First-principles data

Q: What does r²SCAN give for Ni2PdSn4 (R-3m)?
A: The cell volume (hexagonal axes) is 400.5 Å³ and the number of formula units Z is 3.

Q: What does r²SCAN give for IrPt2 (P-3m1)?
A: The cell volume is 44.75 Å³ and the number of atoms in the cell is 3.

Task: estimate the GGA-PBEsol result for Ir3Co7 (P3m1).
Answer: cell volume (Z = 1) 117.9 Å³

Task: estimate the r²SCAN result for ThCu4Au (F-43m).
Answer: cell volume 374.9 Å³ and number of atoms in the cell 24